DFT results

ceria (CeO2) [Fm-3m] | HSE | theoretical band gap 3.52 eV [measured: band gap 3.2 eV (cubic)]
cubic cobalt antimonide CoSb₃ [#204], at the r2SCAN geometry | HLE17 | theoretical band gap 0.00 eV [measured: band gap 0.23 eV (skutterudite)]
monoclinic AgInSSe [#9] | HSE | theoretical band gap 1.23 eV
melilite-type Ho₂Be₂SiO₇ | HSE (remark: 4f levels left out) | theoretical band gap 6.90 eV
Sc(NH3)2Br3 [P-1] | HSE | theoretical band gap 4.58 eV
monoclinic Li₄ZnSeO₆ [#5] | HSE | theoretical band gap 4.20 eV
tetragonal neptunium chloride NpCl₅ [#87] | HSE | theoretical band gap 2.85 eV
cubic sodium magnesium arsenide NaMgAs [#216] | r2SCAN0 | theoretical band gap 2.69 eV
monoclinic nickel vanadium selenide NiVSe₂ [#14] | HSE | theoretical band gap 0.80 eV
CrB-type YSi [Cmcm], (001) surface, 22.8 Å film | HSE | theoretical band gap 0.00 eV [measured: bulk YSi (Cmcm): band gap 0 eV (metallic, no gap)]
monoclinic C₁₄H₁₀O₆U [#12] | r2SCAN+rVV10 | theoretical band gap 1.94 eV
monoclinic barium indium oxide Ba₅In₂O₂ [#12] | HSE | theoretical band gap 0.00 eV